- Mg<sub>3</sub>Ir<sub>2</sub>Al [Fd-3m, no. 227]: r2SCAN Bader volume averaged over Mg sites 6.7 Å^3, Bader volume averaged over Ir sites 37.2 Å^3, Bader volume averaged over Al sites 5.8 Å^3
- PdAl<sub>4</sub>Si [I4<sub>1</sub>/amd, no. 141]: r2SCAN Bader volume averaged over Pd sites 36.2 Å^3, Bader volume averaged over Al sites 8.8 Å^3, Bader volume averaged over Si sites 32.7 Å^3
- Ni<sub>2</sub>TaAl [P6<sub>3</sub>/mmc, no. 194]: r2SCAN Bader volume averaged over Ni sites 16.4 Å^3, Bader volume averaged over Ta sites 14.3 Å^3, Bader volume averaged over Al sites 6.0 Å^3
- RhSnSbO6 [P42nm]: r2SCAN Bader volume averaged over Rh sites 11.9 Å^3, Bader volume averaged over Sn sites 9.8 Å^3, Bader volume averaged over Sb sites 9.2 Å^3, Bader volume averaged over O sites 12.1 Å^3
- TaNbP [Pnma, no. 62]: r2SCAN Bader volume averaged over Ta sites 15.0 Å^3, Bader volume averaged over Nb sites 15.0 Å^3, Bader volume averaged over P sites 17.3 Å^3
- La<sub>2</sub>V<sub>3</sub>Si<sub>4</sub> [P2<sub>1</sub>/c, no. 14]: r2SCAN Bader volume averaged over La sites 20.5 Å^3, Bader volume averaged over V sites 12.8 Å^3, Bader volume averaged over Si sites 21.6 Å^3
- CsNa2AgCl4 [Cmcm]: r2SCAN+rVV10 Bader volume averaged over Cs sites 36.1 Å^3, Bader volume averaged over Na sites 9.8 Å^3, Bader volume averaged over Ag sites 21.3 Å^3, Bader volume averaged over Cl sites 34.4 Å^3
- monoclinic Sr2Ag2US6 [C2/m]: r2SCAN+rVV10 Bader volume averaged over Ag sites 21.1 Å^3, Bader volume averaged over Sr sites 19.1 Å^3, Bader volume averaged over U sites 17.2 Å^3, Bader volume averaged over S sites 30.8 Å^3
- Zr<sub>3</sub>Ti<sub>2</sub>Rh<sub>3</sub> [Immm, no. 71]: r2SCAN Bader volume averaged over Zr sites 14.8 Å^3, Bader volume averaged over Ti sites 13.7 Å^3, Bader volume averaged over Rh sites 22.7 Å^3
- Sc6Ni2Sn [Immm]: r2SCAN Bader volume averaged over Sc sites 15.2 Å^3, Bader volume averaged over Ni sites 26.2 Å^3, Bader volume averaged over Sn sites 40.6 Å^3
- TaMoS4 [Cmm2]: r2SCAN+rVV10 Bader volume averaged over Ta sites 12.1 Å^3, Bader volume averaged over Mo sites 12.9 Å^3, Bader volume averaged over S sites 22.2 Å^3
- TiVAu [P4/nmm, no. 129]: r2SCAN Bader volume averaged over Ti sites 11.4 Å^3, Bader volume averaged over V sites 15.8 Å^3, Bader volume averaged over Au sites 21.3 Å^3
- Cs<sub>3</sub>Au<sub>2</sub>I<sub>7</sub> [I4/mmm, no. 139]: r2SCAN+rVV10 Bader volume averaged over Cs sites 39.6 Å^3, Bader volume averaged over Au sites 21.7 Å^3, Bader volume averaged over I sites 45.6 Å^3
- Sc<sub>4</sub>NiC<sub>2</sub> [Cmcm, no. 63]: r2SCAN Bader volume averaged over Sc sites 11.2 Å^3, Bader volume averaged over Ni sites 26.9 Å^3, Bader volume averaged over C sites 18.7 Å^3
- cubic NdCu2In [Fm-3m]: r2SCAN Bader volume averaged over Nd sites 19.0 Å^3, Bader volume averaged over Cu sites 17.5 Å^3, Bader volume averaged over In sites 22.3 Å^3
- Rb<sub>3</sub>LiPu<sub>2</sub>O<sub>6</sub> [C2/m, no. 12]: r2SCAN+U Bader volume averaged over Rb sites 23.4 Å^3, Bader volume averaged over Li sites 4.0 Å^3, Bader volume averaged over Pu sites 16.8 Å^3, Bader volume averaged over O sites 16.9 Å^3
- UOTe [P4/nmm]: r2SCAN Bader volume averaged over U sites 18.6 Å^3, Bader volume averaged over O sites 11.3 Å^3, Bader volume averaged over Te sites 32.2 Å^3
- D022 TaPd3 [I4/mmm]: r2SCAN Bader volume averaged over Ta sites 13.1 Å^3, Bader volume averaged over Pd sites 15.9 Å^3
- Fr<sub>2</sub>ZnFe(CN)<sub>6</sub> [Fm-3m, no. 225]: r2SCAN Bader volume averaged over Fr sites 42.5 Å^3, Bader volume averaged over Zn sites 8.8 Å^3, Bader volume averaged over Fe sites 7.8 Å^3, Bader volume averaged over C sites 10.0 Å^3, Bader volume averaged over N sites 19.5 Å^3
- Y<sub>3</sub>Co<sub>2</sub>Cu [P4/mmm, no. 123]: r2SCAN Bader volume averaged over Y sites 16.2 Å^3, Bader volume averaged over Co sites 23.6 Å^3, Bader volume averaged over Cu sites 24.2 Å^3
- HfCu2Zn [Fm-3m]: r2SCAN Bader volume averaged over Hf sites 13.5 Å^3, Bader volume averaged over Cu sites 14.9 Å^3, Bader volume averaged over Zn sites 13.8 Å^3
- TiCoPt<sub>2</sub> [P4/mmm, no. 123]: r2SCAN Bader volume averaged over Ti sites 8.8 Å^3, Bader volume averaged over Co sites 11.2 Å^3, Bader volume averaged over Pt sites 18.1 Å^3
- La2ZnSnSe5 [Cmc21]: r2SCAN+rVV10 Bader volume averaged over La sites 22.0 Å^3, Bader volume averaged over Zn sites 13.9 Å^3, Bader volume averaged over Sn sites 21.5 Å^3, Bader volume averaged over Se sites 30.3 Å^3
- Na<sub>3</sub>Cd<sub>3</sub>RuO<sub>8</sub> [R-3m, no. 166]: r2SCAN Bader volume averaged over Na sites 8.1 Å^3, Bader volume averaged over Cd sites 15.3 Å^3, Bader volume averaged over Ru sites 9.0 Å^3, Bader volume averaged over O sites 14.8 Å^3
- K<sub>4</sub>Cu<sub>3</sub>F<sub>10</sub> [I4/mmm, no. 139]: r2SCAN+U Bader volume averaged over K sites 18.2 Å^3, Bader volume averaged over Cu sites 8.5 Å^3, Bader volume averaged over F sites 13.8 Å^3
- LiPbPaS<sub>4</sub> [Imma, no. 74]: r2SCAN+rVV10 Bader volume averaged over Li sites 4.4 Å^3, Bader volume averaged over Pb sites 24.0 Å^3, Bader volume averaged over Pa sites 18.9 Å^3, Bader volume averaged over S sites 34.2 Å^3
- Zn<sub>2</sub>Fe(PO<sub>4</sub>)<sub>2</sub> [P-1, no. 2]: r2SCAN+U Bader volume averaged over Zn sites 10.4 Å^3, Bader volume averaged over Fe sites 9.8 Å^3, Bader volume averaged over P sites 2.7 Å^3, Bader volume averaged over O sites 14.6 Å^3
- MnRu<sub>3</sub> [Imm2, no. 44]: r2SCAN Bader volume averaged over Mn sites 10.2 Å^3, Bader volume averaged over Ru sites 14.5 Å^3
- PdAuF4 [C2/c]: r2SCAN Bader volume averaged over Pd sites 13.3 Å^3, Bader volume averaged over Au sites 21.4 Å^3, Bader volume averaged over F sites 14.6 Å^3
- KUOS<sub>2</sub> [P2<sub>1</sub>/m, no. 11]: r2SCAN+rVV10 Bader volume averaged over K sites 21.1 Å^3, Bader volume averaged over U sites 18.4 Å^3, Bader volume averaged over O sites 18.5 Å^3, Bader volume averaged over S sites 33.0 Å^3
- Sc<sub>6</sub>AgAl<sub>3</sub> [P2<sub>1</sub>/m, no. 11]: r2SCAN Bader volume averaged over Sc sites 13.8 Å^3, Bader volume averaged over Ag sites 31.6 Å^3, Bader volume averaged over Al sites 30.4 Å^3
- YNi<sub>2</sub>B [P6<sub>2</sub>22, no. 180]: r2SCAN Bader volume averaged over Y sites 13.9 Å^3, Bader volume averaged over Ni sites 14.7 Å^3, Bader volume averaged over B sites 10.3 Å^3